r2SCAN with HSE06 band edges predicts that substitutional C on the O site in calcium diselenite in Pbca, orthorhombic (site 8c at 0.21 0.21 0.01, in the growth that favours it most) (remark: further charges may be stable) has a formation energy with Fermi level in mid gap of 5.91 eV.
r2SCAN+rVV10 with HSE06 band edges predicts that a Te interstitial in cinnabar mercury telluride (in the growth that favours it most) has a formation energy with Fermi level in mid gap of 1.52 eV.
r2SCAN+rVV10 with HSE06 band edges gives Al on Be's site in Zn3BeTe4 in I-42m (in the growth that favours it most) a formation energy with Fermi level in mid gap of 0.55 eV.
r2SCAN+rVV10 with HSE06 band edges gives Br on Se's site in trigonal Se in P3121 (in the growth that favours it most) a formation energy with Fermi level in mid gap of 1.77 eV.
r2SCAN with HSE06 band edges predicts that Cr on Cu's site in Cu2In2SeS3 in C2 (in the growth that favours it most) has a formation energy with Fermi level in mid gap of 1.11 eV.
r2SCAN with HSE06 band edges gives Y on the Ba site in Ba3Y2O6 in I4/mmm, tetragonal (site 2a at 0 0 0, in the growth that favours it most) (remark: further charges may be stable) a formation energy with Fermi level in mid gap of -1.00 eV.
r2SCAN with HSE06 band edges predicts that Dy on the Bi site in DyBi2O4I in P4/mmm, tetragonal (in the growth that favours it most) has a formation energy with Fermi level in mid gap of 0.56 eV.
r2SCAN+rVV10 with HSE06 band edges predicts that substitutional Mg on the Al site in Cu2InAlTe4 in I-42m, tetragonal (in the growth that favours it most) has a formation energy with Fermi level in mid gap of 0.16 eV.